Computed values

| crystal | symmetry | system | functional | remark | result |
|---|---|---|---|---|---|
| tetragonal TiNb2Ir | P42/mmc | - | r2SCAN meta-GGA | - | magnetic moment 0.0 μB per atom |
| monoclinic In(NO3)3 | Cc | - | r2SCAN meta-GGA | without LO-TO splitting | highest optical phonon frequency at Γ 1538 cm^-1 |
| CaYBiSe4 | P2/m | - | HSE06 with spin–orbit coupling | - | Seebeck coefficient S of the undoped material at 900 K -222 uV/K |
| Mn2In2O7 | Fd-3m | - | r2SCAN+U | - | atomic volume 10 Å³ per atom |
| triclinic Tl2SiS3 | P-1 | electron carriers | HSE06 with spin–orbit coupling | - | Seebeck coefficient at 900 K and a carrier concentration of 1e+18 cm⁻³ -709 uV/K; Seebeck coefficient at 900 K and a carrier concentration of 1e+19 cm⁻³ -510 uV/K; Seebeck coefficient at 900 K and a carrier concentration of 1e+20 cm⁻³ -313 uV/K; Seebeck coefficient at 900 K and a carrier concentration of 1e+21 cm⁻³ -123 uV/K |
| TaNiRu | Cm | - | r2SCAN meta-GGA | - | rigidity modulus 81.6 GPa; elastic modulus (E) 221 GPa; Poisson's ratio (μ) 0.36; volumetric mass density 13.5 g/cm3; bulk modulus (K) 256 GPa; A^U 1.9 |
| monoclinic Tb3ONSe2 | C2/m | point defect F_{O}, in the growth that favours it most | r2SCAN with HSE06 band edges | further charges may be stable | charge-state +1 formation energy (E_F at the VB maximum) -2.39 eV |
| hexagonal Nb2CoNi3 | P63/mmc | - | DFT (PBEsol) | - | lowest zone-center optical phonon frequency (negative if imaginary) 72.22 cm^-1 |
| rhombohedral ScTaN2 | R3m | - | WC | - | electronic density of states near the Fermi level (within about 0.4 eV) 0.099 states/eV per atom |
| monoclinic CdFe2Br8 | C2/m | - | r2SCAN+U+rVV10 | - | conduction-band effective mass 22.00 m₀ |
| trigonal HgSe4 | P3121 | - | r2SCAN+rVV10 | - | magnetic moment 0.0 μB per atom |
| tetragonal Ni5InSi | P4/mmm | - | r2SCAN meta-GGA | - | EFG tensor eigenvalue V_zz for In -1.76 ×10²¹ V/m²; (V_xx − V_yy)/V_zz at the In site 0.00; In NQCC (absolute value) 32.9 MHz; In NQR frequency ν_NQR (highest line) 5.48 MHz; EFG tensor eigenvalue V_zz for Si 0.88 ×10²¹ V/m²; (V_xx − V_yy)/V_zz at the Si site 0.00 |
| trigonal Nb3SeBr7 | P3m1 | - | r2SCAN with spin–orbit coupling | - | spin splitting of the valence band 4 meV; CB spin splitting 4 meV; spin-splitting parameter α of the conduction band 0.05 eV Å |
| monoclinic Tl3OsBr2Cl6 | C2/m | - | r2SCAN+rVV10 | - | mean Bader basin volume V_Bader of Tl 31.7 Å3; mean Bader basin volume V_Bader of Os 13.1 Å3; mean Bader basin volume V_Bader of Br 40.0 Å3; mean Bader basin volume V_Bader of Cl 27.1 Å3 |
| Y2(CN2)3 | R-3c | P on N's site | r2SCAN with HSE06 band edges | further charges may be stable | number of unpaired electrons (q = +4) 0.00; number of unpaired electrons (q = +2) 0.00; number of unpaired electrons (q = +1) 1; number of unpaired electrons (q = 0) 0.00; number of unpaired electrons (q = -2) 0.00; number of unpaired electrons (q = -4) 0.00 |
| monoclinic La6NiOs2Br3 | C2/m | - | r2SCAN+rVV10 | - | electronic density of states at the Fermi level N(E_F) 0.37 per eV per atom |